DFT results

Calculations on CdCl2-type nickel dichloride in R-3m, rhombohedral with r2SCAN+U yield a unit-cell volume (hexagonal axes) of 190.3 Å³ and a number of formula units Z of 3.

Calculations on CrTiB4 in P6/mmm, hexagonal with r2SCAN yield a conventional cell volume (6 atoms) of 49.02 Å³ and a volume per atom of 8.170 Å³.

With r2SCAN, we obtain for Rh2RuSc3Si3 in Amm2, orthorhombic a cell volume of 281.0 Å³ and a number of atoms in the cell of 18.

With r2SCAN+rVV10, we obtain for Cr2Se2ClI in Pmm2, orthorhombic a cell volume of 146.1 Å³ and a number of formula units Z of 1.

With r2SCAN, we obtain for AlY3O6 in R-3, rhombohedral a unit cell volume (hexagonal axes) of 783.0 Å³ and a number of atoms in the cell of 60.

With HSE06, we obtain for LuTeBr in Pmmn, orthorhombic a cell volume of 221.9 Å³, a number of atoms in the cell of 6 and a volume per atom of 36.98 Å³.

With PBEsol, we obtain for Al4AuPtBa2 in Amm2, orthorhombic a conventional cell volume (Z = 2) of 385.5 Å³.

Calculations on SnFe2PbO6 in P4/mmm, tetragonal with r2SCAN yield a unit cell volume of 113.7 Å³ and a number of formula units Z of 1.

Calculations on AgLaO in P4/nmm, tetragonal with vdW-DF yield a unit cell volume of 136.4 Å³, a number of formula units Z of 2 and a volume per atom of 22.73 Å³.

With optPBE-vdW, we obtain for ceria (cerium(IV) oxide) a unit cell volume of 164.9 Å³, a number of atoms in the cell of 12 and a volume per atom of 13.74 Å³.

With MS0, we obtain for hafnium indium carbide MAX phase in P6_3/mmc, hexagonal a cell volume V of 138.5 Å³, a number of formula units Z of 2 and a volume per atom of 17.31 Å³.

Calculations on GaAl5As6 in C222 with GFN1-xTB (tight binding) yield a unit cell volume of 529.5 Å³ and a number of formula units Z of 2.

Calculations on pyrochlore lanthanum dititanate in Fd-3m, cubic with HSE06 yield a volume of the conventional unit cell of 1122 Å³, a number of formula units Z of 8 and a volume per atom of 12.75 Å³.

Calculations on CaAl2O4 (calcium monoaluminate) in R3m, rhombohedral with r2SCAN yield a volume of the conventional unit cell (hexagonal axes) of 1198 Å³, a number of formula units Z of 9 and a volume per atom of 19.02 Å³.

Calculations on CsHF2 (caesium bifluoride) in C2/m, monoclinic with r2SCAN yield a volume of the unit cell of 186.3 Å³, a number of formula units Z of 2 and a volume per atom of 23.28 Å³.

Calculations on Ir5Ru4 in I4/mmm, tetragonal with HSE06 yield a unit cell volume (Z = 2) of 245.5 Å³.

Calculations on V2Al2BaO8 in P-3, trigonal with PBEsol yield a unit cell volume of 206.4 Å³ and a number of formula units Z of 1.

With r2SCAN, we obtain for Cu3Ag in Imma, orthorhombic a unit cell volume of 207.1 Å³ and a number of formula units Z of 4.

Calculations on Cs2Pb3F14 in C2/m with r2SCAN yield a volume of the unit cell of 755.1 Å³ and a number of formula units Z of 2.

With HSE06, we obtain for BiBaRb in Pnma, orthorhombic a unit cell volume of 550.2 Å³, a number of formula units Z of 4 and a volume per atom of 45.85 Å³.

Calculations on Rh3Ru in P4/mmm, tetragonal with r2SCAN yield a volume of the unit cell of 54.64 Å³, a number of formula units Z of 1 and a volume per atom of 13.66 Å³.

Calculations on AuZr2B2 in Cmmm, orthorhombic with r2SCAN yield a unit cell volume of 142.8 Å³ and a number of atoms in the cell of 10.

With PBE, we obtain for SiTeO4 in Cmmm, orthorhombic a unit-cell volume of 134.9 Å³, a number of formula units Z of 2 and a volume per atom of 11.24 Å³.

Calculations on antifluorite lithia with MS2 yield a unit cell volume of 98.52 Å³, a number of formula units Z of 4 and a volume per atom of 8.210 Å³.